First-principles data

Within PBEsol+D3(BJ), Sr₂P₂O₂S₃ (space group C2/m) (remark: doubtful: it includes the strain energy of another functional's geometry) is found to have a formation energy of -1.7 eV per atom.
Within rev-vdW-DF2, B₇PSb₆ (space group I-4m2) (remark: doubtful: it includes the strain energy of another functional's geometry) is found to have a formation energy of 0.3 eV per atom.
Within r²SCAN+rVV10, LiSrScBr6 (space group P-31c) is found to have a formation energy of -2.0 eV per atom.
Within r²SCAN+rVV10, Sn₃TeSe₂ (space group P3m1) is found to have a formation energy of -0.4 eV per atom.
In₂YRbCl₆ (space group R3) was studied in PBEsol, where its formation energy equals -1.7 eV per atom.
Within r²SCAN, Ga₄Ca₃ (space group Immm) is found to have a formation energy of -0.6 eV per atom.
Within r²SCAN+rVV10, Pd₂FeO₆ (space group P-31m) is found to have a formation energy of -0.7 eV per atom.
Within MS0, NbTaC₂ (space group P-6m2) is found to have a formation energy of -0.4 eV per atom.
AlHgSbS (space group R3m) was studied in LDA (remark: doubtful: it includes the strain energy of another functional's geometry), where its formation energy equals -0.3 eV per atom.
Within HSE06, YRbTe₂ (space group R-3m) is found to have a formation energy of -1.6 eV per atom.
Within r²SCAN, GaAuPd₃ (space group P-1) is found to have a formation energy of -0.4 eV per atom.
Ga₂Ag₆Mg (space group C2/m) was studied in r²SCAN, where its formation energy equals 0.0 eV per atom.
Al₂Pd₈Sc (space group Immm) was studied in r²SCAN, where its formation energy equals -0.7 eV per atom.
Au₇AgCa₂ (space group P-4m2) was studied in r²SCAN, where its formation energy equals -0.5 eV per atom.
TiAl₂ZnO₆ (space group R3) was studied in r²SCAN+D3(BJ), where its formation energy equals -3.0 eV per atom.
Within r²SCAN+rVV10, CaYZnGaAs2O2 (space group R3m) is found to have a formation energy of -1.9 eV per atom.